First-principles data

Compound  Symmetry  Theory  Distance to the next valence band of its spin [eV]
monoclinic Ba₃Fe₂O₈  C2/m  r²SCAN+U  0.99
monoclinic Br₃ClTc  Cc  r²SCAN+rVV10  0.02
trigonal AcO₆RuSn  P3̄1c  r2SCAN meta-GGA  0.00
trigonal Cl₈Co₂Cs₃K  P3̄m1  r²SCAN+U+rVV10  0.00